Computed values

Measurements on unstrained Ta (Im-3m) find a resistivity of 13.5 μΩ cm (298 K). r²SCAN gives bcc Ta (-1% strain applied along the [001] axis) an intrinsic resistivity at 300 K of 14.2 μΩ cm.

GGA-PBEsol gives hexagonal Ni₅Ir intermetallic (space group P6̄2m) an intrinsic resistivity at 300 K of 18.0 μΩ cm.

r²SCAN predicts that Mg3PdGa2Al3 (space group P-62m) has an intrinsic resistivity at 300 K of 12.1 μΩ cm.

GGA-PBEsol predicts that tetragonal Ru₂Ni intermetallic (space group I4/mmm) (fixed Ru₂Pt cell) has an intrinsic resistivity at 300 K of 13.2 μΩ cm.

GGA-PBEsol gives Ca3Pd2 (space group Immm) an intrinsic resistivity at 300 K of 15.7 μΩ cm.

r²SCAN predicts that hexagonal TiMoN₂ (titanium molybdenum nitride) (space group P6̄) (fixed ZrMoN₂ cell) (remark: doubtful) has an intrinsic resistivity at 300 K of 52.3 μΩ cm.

r²SCAN predicts that Ti4C3 (space group C2/m) has an intrinsic resistivity at 300 K of 29.0 μΩ cm.

r²SCAN predicts that orthorhombic Sc₃Zr intermetallic (space group Cmmm) (remark: doubtful) has an intrinsic resistivity at 300 K of 98.2 μΩ cm.

r²SCAN predicts that cubic V₆CuPd intermetallic (space group Pm3̄) (remark: doubtful) has an intrinsic resistivity at 300 K of 169.8 μΩ cm.

r²SCAN gives Sc3Ru2Cu (space group P4/mmm) an intrinsic resistivity at 300 K of 10.1 μΩ cm.

r²SCAN predicts that cubic ZrPtCu₄ intermetallic (space group F4̄3m) has an intrinsic resistivity at 300 K of 21.0 μΩ cm.

GGA-PBEsol gives CuAl2-type FeSn₂ an intrinsic resistivity at 300 K of 35.0 μΩ cm.

r²SCAN predicts that rhombohedral TiTaNb₂Mo₄ intermetallic (space group R3̄m) has an intrinsic resistivity at 300 K of 13.2 μΩ cm.

r²SCAN gives Sc2ZrN3 (space group Immm) an intrinsic resistivity at 300 K of 11.0 μΩ cm.

r²SCAN gives orthorhombic Ir₂ZrSi (iridium zirconium silicide) (space group Pnma) an intrinsic resistivity at 300 K of 76.7 μΩ cm.

GGA-PBEsol predicts that trigonal B₃N₂As (space group P3m1) (at 4 GPa) has an intrinsic resistivity at 300 K of 16.0 μΩ cm.

r²SCAN gives ScPtGe (space group Pnma) an intrinsic resistivity at 300 K of 33.0 μΩ cm.

GGA-PBEsol gives tetragonal Ca₂Rh intermetallic (space group I4/mcm) an intrinsic resistivity at 300 K of 13.8 μΩ cm.

r²SCAN predicts that orthorhombic Ti₃SiC (space group Cmcm) has an intrinsic resistivity at 300 K of 28.0 μΩ cm.

GGA-PBEsol predicts that hexagonal ordered ScSb₀.₅P₀.₅ (space group P6₃/mmc) has an intrinsic resistivity at 300 K of 38.5 μΩ cm.

r²SCAN gives orthorhombic NbTa₂Ge₂Si₄ (space group C222) an intrinsic resistivity at 300 K of 37.9 μΩ cm.

r²SCAN gives hexagonal Nb₄B₂SnSb (space group P6̄m2) (fixed Nb₄B₂SnAs cell) an intrinsic resistivity at 300 K of 19.6 μΩ cm.

r²SCAN gives orthorhombic NdNiGa intermetallic (space group Pnma) an intrinsic resistivity at 300 K of 83.0 μΩ cm.

GGA-PBEsol predicts that tetragonal ordered ZrCuGe₀.₅Si₀.₅P (space group P4̄m2) has an intrinsic resistivity at 300 K of 15.9 μΩ cm.

r²SCAN predicts that orthorhombic YCu₄Ga intermetallic (space group Cmmm) has an intrinsic resistivity at 300 K of 10.8 μΩ cm.

r²SCAN gives AgZn3 (space group I4/mmm) an intrinsic resistivity at 300 K of 7.1 μΩ cm.

GGA-PBEsol predicts that trigonal ZrNbWN₃ (zirconium niobium tungsten nitride) (space group P3̄m1) has an intrinsic resistivity at 300 K of 59.6 μΩ cm.

r²SCAN predicts that NbCuSi2 (space group P4/nmm) has an intrinsic resistivity at 300 K of 27.0 μΩ cm.

GGA-PBEsol predicts that orthorhombic Ti₂VSi₂Ge (space group Cmmm) has an intrinsic resistivity at 300 K of 55.0 μΩ cm.

GGA-PBEsol predicts that double perovskite Sr₂CoOsO₆ (space group I4/m) has an intrinsic resistivity at 300 K of 80.0 μΩ cm.

r²SCAN gives cubic MgIrAgIn intermetallic (space group F4̄3m) an intrinsic resistivity at 300 K of 8.5 μΩ cm.

GGA-PBEsol gives orthorhombic Fe₃B (space group Pnma) an intrinsic resistivity at 300 K of 98.0 μΩ cm.